Simulation summary

Ba₂ZrPbO₆ (Fm-3m), ε_[111] = -1%, uniaxial | HSE06+BSE | index of refraction n at a wavelength of 589 nm accounting for electron-hole attraction: 2.221
Cd₃Tl₂Sb₃ (20-1) (C2/m), Tl-terminated, with Cd beneath, from the bulk band edges | r2SCAN+rVV10 | surface ionization potential (IP): 4.2 eV
Fe₄Ni₇Rh (P-1) | r²SCAN | C44: 112 GPa | C55: 52.0 GPa | C66: 120 GPa | C14: 17.4 GPa | C15: 3.6 GPa | C16: -0.5 GPa
SrCoIn₅ (P4/mmm) | r²SCAN | PDOS(E_F) of strontium 4d orbitals per eV per atom of Sr: 0.31 | PDOS(E_F) of cobalt 3d orbitals per eV per atom of Co: 0.85 | PDOS(E_F) of indium 5s orbitals per eV per atom of In: 0.042 | PDOS(E_F) of indium 5p orbitals per eV per atom of In: 0.22
CrON (C2/m), at a temperature of 600 K | r²SCAN | frequency ω at which the normalized cumulative κ_L reaches 50%: 159 cm⁻¹ | frequency ω at which the normalized cumulative κ_L reaches 90%: 321 cm⁻¹
Mg3Ga2Sn2 (C2/m) | r²SCAN | gallium electric field gradient (V_zz): -1.51 ×10²¹ V/m² | EFG asymmetry (Ga): 0.93 | unsigned quadrupole coupling constant (QCC) of Ga: 6.24 MHz | frequency of the uppermost Ga NQR line: 3.54 MHz | tin electric field gradient (V_zz): 2.92 ×10²¹ V/m² | EFG asymmetry (Sn): 0.33
Hg₂Al (P2₁/m) | LDA | enthalpy of formation: 0.0 eV atom⁻¹
Na₂BeSiO₄ (P2₁/c), V_Be center | r2SCAN with HSE06 band edges | N_unpaired (q = -1): 1 | N_unpaired (q = -2): 0.00